DFT results

DFT (r2SCAN) run on CdCu2Gd2 (space group P4/mbm) finished: electric field gradient Vzz at Gd = 5.54 ×10²¹ V/m², gadolinium electric field gradient (EFG) asymmetry parameter = 0.93, magnitude of the Gd quadrupole coupling constant = 170 MHz, highest nuclear quadrupole resonance frequency of gadolinium = 96.6 MHz, electric field gradient Vzz at Cu = 4.19 ×10²¹ V/m², copper electric field gradient (EFG) asymmetry parameter = 0.39
DFT (r2SCAN) run on AmAlTeO6 (space group P-31c) finished: electric field gradient Vzz at O = 10.1 ×10²¹ V/m², oxygen electric field gradient (EFG) asymmetry parameter = 0.45, magnitude of the O quadrupole coupling constant = 6.24 MHz, highest nuclear quadrupole resonance frequency of oxygen = 1.80 MHz
DFT (r2SCAN) run on AlMnV6 (space group Amm2) finished: electric field gradient Vzz at Mn = -1.78 ×10²¹ V/m², manganese electric field gradient (EFG) asymmetry parameter = 0.38, magnitude of the Mn quadrupole coupling constant = 14.2 MHz, highest nuclear quadrupole resonance frequency of manganese = 4.14 MHz, electric field gradient Vzz at Al = 0.45 ×10²¹ V/m², aluminum electric field gradient (EFG) asymmetry parameter = 0.04
DFT (r2SCAN) run on Lu2WO6 (space group P2/c) finished: electric field gradient Vzz at W = -27.3 ×10²¹ V/m², tungsten electric field gradient (EFG) asymmetry parameter = 0.33
DFT (r2SCAN) run on IrGdBa3O6 (space group R-3c) finished: electric field gradient Vzz at Ba = 11.4 ×10²¹ V/m², barium electric field gradient (EFG) asymmetry parameter = 0.51, magnitude of the Ba quadrupole coupling constant = 64.8 MHz, highest nuclear quadrupole resonance frequency of barium = 33.8 MHz, electric field gradient Vzz at Gd = -36.9 ×10²¹ V/m², gadolinium electric field gradient (EFG) asymmetry parameter = 0.00
DFT (r2SCAN) run on Zr2ON2 (space group Pnma) finished: electric field gradient Vzz at O = 2.14 ×10²¹ V/m², oxygen electric field gradient (EFG) asymmetry parameter = 0.29, magnitude of the O quadrupole coupling constant = 1.32 MHz, highest nuclear quadrupole resonance frequency of oxygen = 0.390 MHz
DFT (r2SCAN) run on CaMnSe2 (space group R-3m) finished: electric field gradient Vzz at Ca = -0.24 ×10²¹ V/m², calcium electric field gradient (EFG) asymmetry parameter = 0.09, magnitude of the Ca quadrupole coupling constant = 0.232 MHz, highest nuclear quadrupole resonance frequency of calcium = 0.050 MHz, electric field gradient Vzz at Mn = 0.50 ×10²¹ V/m², manganese electric field gradient (EFG) asymmetry parameter = 0.04
DFT (r2SCAN) run on CuNbO3 (space group P21/c) finished: electric field gradient Vzz at Cu = 6.50 ×10²¹ V/m², copper electric field gradient (EFG) asymmetry parameter = 0.13, magnitude of the Cu quadrupole coupling constant = 34.6 MHz, highest nuclear quadrupole resonance frequency of copper = 17.3 MHz, electric field gradient Vzz at Nb = 5.03 ×10²¹ V/m², niobium electric field gradient (EFG) asymmetry parameter = 0.86
r2SCAN+rVV10 run on Sn2Cs2Se3 (space group P-1) finished: electric field gradient Vzz at Cs = 6.00 ×10²¹ V/m², cesium electric field gradient (EFG) asymmetry parameter = 0.49, magnitude of the Cs quadrupole coupling constant = 0.497 MHz, highest nuclear quadrupole resonance frequency of cesium = 0.104 MHz, electric field gradient Vzz at Sn = -13.8 ×10²¹ V/m², tin electric field gradient (EFG) asymmetry parameter = 0.14
r2SCAN+rVV10 run on La6As3P2Se (space group C2/m) finished: electric field gradient Vzz at P = -0.25 ×10²¹ V/m², phosphorus electric field gradient (EFG) asymmetry parameter = 0.72, electric field gradient Vzz at Se = 0.95 ×10²¹ V/m², selenium electric field gradient (EFG) asymmetry parameter = 0.97
r2SCAN+rVV10 run on InYTe2 (space group R-3m) finished: electric field gradient Vzz at Te = 4.69 ×10²¹ V/m², tellurium electric field gradient (EFG) asymmetry parameter = 0.00
DFT (r2SCAN) run on KLiZrO3 (space group Cmcm) finished: electric field gradient Vzz at K = 3.27 ×10²¹ V/m², potassium electric field gradient (EFG) asymmetry parameter = 0.32, magnitude of the K quadrupole coupling constant = 4.77 MHz, highest nuclear quadrupole resonance frequency of potassium = 2.42 MHz, electric field gradient Vzz at Li = -0.125 ×10²¹ V/m², lithium electric field gradient (EFG) asymmetry parameter = 0.64